Simulation summary

PET-OMATPES (a learned potential that was trained on r2SCAN), at its own relaxed structure and not DFT's run on ThO₂ (space group No. 225) finished: cell volume V (12 atoms) = 175.7 Å³
DFT (PBEsol) run on Ba5Sc2Nb14O23F2 (space group I4/mmm) finished: cell volume V = 1237 Å³, number of formula units Z = 2, volume per atom = 13.45 Å³
r2SCAN meta-GGA run on LiMn₂AsS (space group No. 99) finished: cell volume V (Z = 1) = 100.0 Å³, volume per atom = 20.00 Å³
r2SCAN meta-GGA run on MgSn3Sb3As (space group P4mm) finished: cell volume V = 228.5 Å³, number of formula units Z = 1
SG4 run on Sc₃Sb₂Te (space group No. 164) finished: cell volume V = 146.6 Å³, number of atoms in the cell = 6, volume per atom = 24.43 Å³
SevenNet-0 (machine-learned potential) run on In₂Al₃As₃Sb₂ (space group No. 44) finished: cell volume V = 565.3 Å³, number of atoms in the cell = 20
HSE06 hybrid DFT run on Ti₆IrBi (space group No. 200) finished: cell volume V = 134.5 Å³, number of atoms in the cell = 8, volume per atom = 16.81 Å³
r2SCAN meta-GGA run on SrBeAsF (space group No. 129) finished: cell volume V = 138.6 Å³, number of atoms in the cell = 8, volume per atom = 17.33 Å³
r2SCAN meta-GGA run on Ca3LaGe4 (space group Pmm2) finished: cell volume V = 202.0 Å³, number of atoms in the cell = 8
SOGGA run on InAlTe₃ (space group No. 11) finished: cell volume V (10 atoms) = 333.9 Å³, volume per atom = 33.39 Å³
SevenNet-l3i5 (machine-learned potential) run on Ta₃WAs₄ (space group No. 9) (remark: doubtful: it relaxed to a cell whose proportions differ from the given one's by over 8%) finished: cell volume V (Z = 4) = 556.9 Å³
DFT (PBE) run on YGaSn (space group No. 189) finished: cell volume V (Z = 3) = 213.6 Å³
SevenNet-0 (machine-learned potential) run on Ba₂CuCl₆ (space group No. 139) finished: cell volume V = 462.9 Å³, number of atoms in the cell = 18
r2SCAN meta-GGA run on BaBe₅P₄ (space group No. 82) finished: cell volume V (Z = 2) = 307.0 Å³
r2SCAN meta-GGA run on Nd₂MgO₄ (space group No. 62) finished: cell volume V = 399.8 Å³, number of atoms in the cell = 28
r2SCAN+rVV10 run on ZrBr (space group R-3m) finished: cell volume V (hexagonal axes, Z = 6) = 301.1 Å³, volume per atom = 25.09 Å³
r2SCAN meta-GGA run on Y2Pt8P (space group Amm2) finished: cell volume V (22 atoms) = 393.4 Å³
r2SCAN meta-GGA run on D023 ZrAl₃ finished: cell volume V (Z = 4) = 275.7 Å³
AM05 run on Y₃ZrO (space group No. 221) finished: cell volume V = 108.9 Å³, number of formula units Z = 1
DFT-LDA run on hcp Hf finished: cell volume V (2 atoms) = 41.82 Å³
DFT (PBEsol) run on Th5Bi3 (space group P63/mcm) finished: cell volume V = 492.9 Å³, number of formula units Z = 2
HSE06+D3 run on Fe₂PdS₄ (space group No. 14) finished: cell volume V (14 atoms) = 264.6 Å³
PET-MAD-S 1.6+D3(BJ) (machine-learned potential) run on Br (space group Fmmm) (remark: doubtful: it relaxed to a cell whose proportions differ from the given one's by over 8%) finished: cell volume V = 268.7 Å³, number of atoms in the cell = 8
DFT (PBEsol) run on CsInH₄ (space group No. 216) finished: cell volume V = 508.6 Å³, number of formula units Z = 4
DFT (PBE) run on MgZnO₂ (space group No. 156) finished: cell volume V = 49.11 Å³, number of formula units Z = 1, volume per atom = 12.28 Å³
PET-OMAD-S (machine-learned potential) run on TiNbRu2 (space group Pmma) finished: cell volume V (8 atoms) = 118.4 Å³, volume per atom = 14.80 Å³
HSE06 hybrid DFT run on W₂Mo₃ (space group No. 139) finished: cell volume V = 155.7 Å³, number of formula units Z = 2
r2SCAN+rVV10 run on La6Sn2NF (space group Fm-3m) finished: cell volume V (Z = 4) = 1046 Å³
DFT (PBE) run on Y₂ScB₆ (space group No. 191) finished: cell volume V = 103.0 Å³, number of atoms in the cell = 9
PET-OMat-S (machine-learned potential) run on Tl₂CdCl₄ (space group No. 139) finished: cell volume V (14 atoms) = 445.3 Å³
r2SCAN meta-GGA run on CsRb₃Ag₂PAs (space group No. 6) finished: cell volume V (8 atoms) = 266.2 Å³
DFT (PBE) run on NaVMoCl6 (space group P312) finished: cell volume V = 240.4 Å³, number of atoms in the cell = 9